DFT results

[r²SCAN] AuCu5Sn6 (P-3m1): cell volume = 232.2 Å³, number of formula units Z = 1
[HSE] orthorhombic perovskite yttrium orthocobaltite: cell volume V = 202.4 Å³, number of formula units Z = 4
[r2SCAN+rVV10] BiGa2O5 (P4/nmm): cell volume V (Z = 2) = 189.1 Å³
[MACE-MPA-0 (machine-learned potential)] NaMnF3 (sodium trifluoromanganate) (Pm-3m) (remark: not the ground state): unit cell volume = 74.64 Å³, number of formula units Z = 1
[HISS] Mg3SeTe3Zn (Cm): unit-cell volume = 486.1 Å³, number of formula units Z = 2, volume per atom = 30.38 Å³
[HSE06+D3] Bi2Pb3Se4Te2 (R-3m): unit-cell volume (hexagonal axes) = 961.3 Å³, number of atoms in the cell = 33
[r²SCAN] CuP2Sc6 (P-62m): unit-cell volume = 172.9 Å³, number of formula units Z = 1
[DFT-LDA] antiperovskite BiMg3N: cell volume V = 81.80 Å³, number of formula units Z = 1
[GGA-PBEsol] Ga2LaRh3 (P6/mmm): cell volume V = 102.8 Å³, number of formula units Z = 1, volume per atom = 17.13 Å³
[GGA-PBEsol] CsGaBr3 (C2/m): volume of the unit cell = 766.2 Å³, number of formula units Z = 4
[MS2] chalcopyrite AgFeSe2 (I-42d): unit cell volume = 375.7 Å³, number of formula units Z = 4, volume per atom = 23.48 Å³
[r2SCAN+rVV10] CsH (caesium hydride) (Cmcm): cell volume (Z = 4) = 225.7 Å³
[r2SCAN+rVV10] ZnPtS2 (R-3): unit-cell volume (hexagonal axes) = 1297 Å³, number of atoms in the cell = 72, volume per atom = 18.01 Å³
[GGA-PBE] NiCu4Al7 (Pmmm): volume of the unit cell = 188.4 Å³, number of formula units Z = 1
[SevenNet-l3i5 (machine-learned potential)] Cr2MnV5 (I4/mmm): cell volume = 199.1 Å³, number of formula units Z = 2
[r2SCAN+D3(BJ)] V2W (P-3m1): unit cell volume = 41.73 Å³, number of formula units Z = 1, volume per atom = 13.91 Å³
[GGA-PBEsol] BeCdSe2 (Cm): cell volume (16 atoms) = 349.9 Å³
[GGA-PBEsol] AuC2Cr4Ga (P-6m2): conventional cell volume = 89.11 Å³, number of formula units Z = 1, volume per atom = 11.14 Å³
[GGA-PBEsol] ordered Hf0.5Zr0.5O2 (Cmmm): cell volume V = 150.4 Å³, number of atoms in the cell = 12
[r2SCAN+rVV10] CsK2Np3S8 (Pc): conventional cell volume = 893.8 Å³, number of formula units Z = 2, volume per atom = 31.92 Å³
[GGA-PBEsol] AgOSY (R3m): unit cell volume (hexagonal axes, Z = 3) = 203.5 Å³, volume per atom = 16.96 Å³
[GGA-PBEsol] GeHf (Fm-3m): volume of the unit cell = 154.5 Å³, number of formula units Z = 4
[PET-OMAD-S (machine-learned potential)] trigonal BaSi2 (P-3m1): unit cell volume (3 atoms) = 73.73 Å³
[r²SCAN] V3PdAg (I4mm): cell volume = 146.5 Å³, number of atoms in the cell = 10, volume per atom = 14.65 Å³